[r2SCAN+rVV10] TiO2(110) (P42/mnm) covered by tetragonal GeO2(100), fit 3: ideal work of separation = 0.399 J/m^2, closest atomic contact across the interface = 2.02 Å, interface dipole = 0.727 eV
[r2SCAN+rVV10] ZrH2(112) covered by In(001): ideal work of separation = 1.60 J/m^2, closest atomic contact across the interface = 2.83 Å, work function of In minus that of ZrH2 = 0.842 eV
[r2SCAN+rVV10] Fe2B(001) covered by WB(001): ideal work of separation = 6.28 J/m^2, closest atomic contact across the interface = 1.84 Å, work function of WB minus that of Fe2B = -0.605 eV
[r2SCAN+rVV10] MgAl2Se4(0001) covered by CaO2(001): ideal work of separation = 0.327 J/m^2, closest atomic contact across the interface = 3.19 Å, interface dipole = -0.0553 eV
[r2SCAN+rVV10] Cu(111) deposited on ZrO2-ended cubic perovskite-type BaZrO3(001) (remark: this method failed a lab check: a work of adhesion's change between two substrates): ideal work of separation = 1.09 J/m^2, work of adhesion (capped at twice the metal surface energy) = 1.09 J/m^2, wetting angle = 114 °
[r2SCAN+rVV10] ZnSb(001) covered by NiSi(011) (remark: this method failed a lab check: work of separation): ideal work of separation = 1.37 J/m^2
[r2SCAN+rVV10] WC(11-20) covered by Hf3AlN(001): ideal work of separation = 4.20 J/m^2, closest atomic contact across the interface = 2.12 Å, work function of Hf3AlN minus that of WC = -1.14 eV
[r2SCAN+rVV10] HfS2(0001) covered by La2SiO5(10-1): ideal work of separation = 0.34 J/m^2, closest atomic contact across the interface = 2.92 Å, interface dipole = 0.14 eV
[r2SCAN+rVV10] Fm-3m KBr(100) on R-3c GaF3(10-14): ideal work of separation = 0.466 J/m^2, closest atomic contact across the interface = 2.47 Å, interface dipole = -3.36 eV
[r2SCAN+rVV10] AlInN2(010) [wurtzite (10-10)] covered by YScO3(110): ideal work of separation = 1.63 J/m^2, closest atomic contact across the interface = 2.09 Å, interface dipole = -0.27 eV
[r2SCAN+rVV10] Li(110) deposited on Ta-ended ε-Fe2N-type Ta2N(10−11): ideal work of separation = 2.45 J/m^2, work of adhesion (capped at twice the metal surface energy) = 1.10 J/m^2, wetting angle = 0 °, interfacial distance = 1.41 Å
[r2SCAN+rVV10] Si2N2O(110) covered by Ti3Se4(10-10) (remark: this method failed a lab check: work of separation): ideal work of separation = 1.51 J/m^2
[r2SCAN+rVV10] ZnCr2O4(111) covered by Ba4Ta2O9(0001): ideal work of separation = 1.08 J/m^2, closest atomic contact across the interface = 1.86 Å, interface dipole = -4.22 eV
[r2SCAN+rVV10] ScSi(111) covered by TiW(110) [bcc (110)]: ideal work of separation = 3.72 J/m^2, closest atomic contact across the interface = 2.55 Å, work function of TiW minus that of ScSi = 0.58 eV
[r2SCAN+rVV10] SiB3(100) covered by CaCl2(010), fit 2: ideal work of separation = 0.895 J/m^2, closest atomic contact across the interface = 1.89 Å, interface dipole = 0.107 eV
[r2SCAN+rVV10] Ima2 Ca2Ga2O5(010) on Pnnm FeAs2(010): ideal work of separation = 0.977 J/m^2, closest atomic contact across the interface = 1.96 Å, interface dipole = -0.920 eV